Simulation summary

## B4PAsSb2 [R3m, rhombohedral], -1% uniaxial strain parallel to [11-20]
DSH results
calculated band gap: 1.0 eV

## B5N2PAs2 [R3m, rhombohedral]
r²SCAN results
calculated band gap: 0.0 eV

## Mo4Ru3Al intermetallic [P4/mmm, tetragonal], lattice parameters set to Ta4Ru3Al values
AM05 results
calculated band gap: 0.0 eV

## RaBa(O2)2 [Pnma, orthorhombic]
r2SCAN+rVV10 results
calculated band gap: 3.4 eV

## CeZnN2 (cerium zinc nitride) [R-3m, rhombohedral]
HSE results
calculated band gap: 2.5 eV

## Mg3CrPt12 intermetallic [P4/mmm, tetragonal]
r²SCAN results
calculated band gap: 0.0 eV

## MgNiN [P4/mmm]
r²SCAN results
calculated band gap: 0.0 eV

## LaMgCu2Al intermetallic [I-4m2, tetragonal]
r²SCAN results
calculated band gap: 0.0 eV

## Sr3Bi2 (tristrontium dibismuthide) [P-3m1, trigonal]
HSE results
calculated band gap: 0.7 eV

## SiH3I [Pmn21, orthorhombic], P = 4.5 GPa
TASK results
calculated band gap: 3.6 eV

## beta-caesium lead bromide, +2.4% (001) biaxial strain, out-of-plane dimension fixed
SCAN results
calculated band gap: 2.3 eV

## Sn4Ge4SeSTe6 [P-1, triclinic], +2.4% isotropic strain within the (001) plane
GGA-PBEsol results
calculated band gap: 0.0 eV